cobalt orthovanadate (P1̄) by GGA-PBEsol => unit cell volume 150.4 Å³, number of atoms in the cell 13